Calculated properties

GeBiTe3 in #11 | rev-vdW-DF2 | unit cell volume (Z = 2): 311.1 Å³